Calculated properties

We ran MACE-MPA-0 (machine-learned potential) on Al3C4Nb3 in P3m1, #156 and found that its unit cell volume is 126.8 Å³ and its number of formula units Z is 1.

We ran r²SCAN on BiGaO4 in Cmmm and found that its cell volume (12 atoms) is 141.0 Å³.

We ran r2SCAN+rVV10 on ordered Cd0.5Zn0.5O in Pna21, #33 and found that its cell volume V is 219.2 Å³ and its number of atoms in the cell is 16.

When KMgPCl6 in P312 is calculated with PET-MAD-S 1.6 (machine-learned potential), the cell volume V (9 atoms) is 246.1 Å³.

We ran r2SCAN+rVV10 on Ni2Sb2Te5 in Cm, #8 and found that its cell volume V is 458.1 Å³ and its number of atoms in the cell is 18.

We ran r²SCAN on bcc Al and found that its cell volume V is 32.36 Å³ and its number of atoms in the cell is 2.

We ran PBE on CaB2O3F2 in P31m and found that its volume of the conventional unit cell is 78.08 Å³ and its number of formula units Z is 1.

When CuLa2O6Tl in R-3, #148 is calculated with r²SCAN, the unit cell volume (hexagonal axes, Z = 3) is 402.0 Å³.